Calculations on BaYbCo4O7 (space group Cc) with HSE06 yield a maximum magnitude of the atomic-sphere moment μ(Co) of 2.85 μB, a maximum magnitude of the atomic-sphere moment μ(Yb) of 0.99 μB and a maximum magnitude of the atomic-sphere moment μ(O) of 0.22 μB.
With PBEsol, we obtain for Bi4O4Se3 (space group #38) (ε_biax = -1.2% in the (010) plane) a lowest optical-branch frequency at the BZ center (negative for an imaginary mode) of 36.60 1/cm.
Calculations on FeMn2 (space group #63) with r²SCAN yield a volume per atom of 13.6 A^3/atom.
With r²SCAN, we obtain for LaMnNiSi2 (space group #129) a maximum local magnetic moment of 3.60 μB, a μ_0M_s of 0.00 T, an absolute spin polarisation at the Fermi level of 0.00 % and an energetic preference for ferromagnetism over the lowest-lying alternative ordering of -198 meV per magnetic atom.
With r2SCAN+rVV10, we obtain for Ir(001) on Ti-ended PbTiO3(100) (tetragonal perovskite structure) (remark: this method failed a lab check: a work of adhesion's change between two substrates) a work of interfacial separation per unit area of 1.84 J/m², an adhesion work (no more than twice the surface energy of the metal) of 1.84 J/m² and an equilibrium contact angle of 119 °.
With r2SCAN+rVV10, we obtain for C7H13NO2 (space group #2) an electron mass 2° off the [1−10] direction of 1.3 mₑ, an electron mass 16° off the [110] direction of 5.1 mₑ and an effective mass of electrons at an angle of 3° to the normal of the ab plane of 31 mₑ.
Calculations on Br6LiSnTl2 (space group #14) with r2SCAN+rVV10 yield a Li–Br nearest-neighbor distance of 2.71 Å, a Sn–Br nearest-neighbor distance of 2.77 Å and a Tl–Br nearest-neighbor distance of 3.32 Å.
Calculations on amorphous Sn50Ga21Al15Zn14 oxide with r2SCAN with HSE06's shift (remark: a learned potential made the glass) yield an optical constant n at 633 nm of 1.994.
Calculations on Li2Rh (space group #194) with r²SCAN yield a bulk modulus B of 57 GPa.
With r2SCAN+rVV10, we obtain for AgInSSe (space group #24) an In–S nearest-neighbor distance of 2.49 Å, an Ag–S nearest-neighbor distance of 2.52 Å and an In–Se nearest-neighbor distance of 2.58 Å.
With HSE06, we obtain for Ga replacing Sn (Ga(Sn)) in Ba3Sn2 (space group #96) a (1+/0) defect level above the top of the valence band of 0.23 eV, a (1+/0) defect level below the bottom of the conduction band of 0.52 eV, a (0/1−) defect level above the top of the valence band of 0.38 eV and a (0/1−) defect level below the bottom of the conduction band of 0.37 eV.
With r²SCAN, we obtain for Co2CrNi (space group #123) a reflectivity for light of wavelength 450 nm of 69 %, a reflectivity for light of wavelength 550 nm of 70 %, a reflectivity for light of wavelength 633 nm of 67 % and a reflectivity for light of wavelength 650 nm of 66 %.
With r²SCAN, we obtain for InO4Ta (space group #12) a frequency of the strongest IR mode of 507 1/cm, an integrated molar absorption coefficient of the strongest IR band of 1885 km/mol, a sum of IR intensities of 6604 km/mol and a highest polar LO phonon frequency of 996 1/cm.
Calculations on S3Ta (space group #12) with r2SCAN+rVV10 yield a F_vib(50 K) of 47 meV per atom, a F_vib(100 K) of 44 meV per atom, a F_vib(200 K) of 32 meV per atom, a F_vib(298 K) of 11 meV per atom, a F_vib(600 K) of -95 meV per atom and a F_vib(1000 K) of -294 meV per atom.
With r²SCAN, we obtain for InLa2N (space group #194) an electronic density of states near the Fermi level (within about 0.2 eV) of 1.093 states/eV per atom.
Calculations on Ag2SSe2Sn (space group #36) with r2SCAN+rVV10 yield a mean Bader atomic volume of silver of 23.0 Å³, a mean Bader atomic volume of tin of 20.5 Å³, a mean Bader atomic volume of selenium of 31.1 Å³ and a mean Bader atomic volume of sulfur of 27.4 Å³.